DFT results

Crystal & Symmetry & Theory & Magnetic moment [μB/formula unit] \\
\hline
Hf2In & P6_3/mmc & r²SCAN & 0.00 \\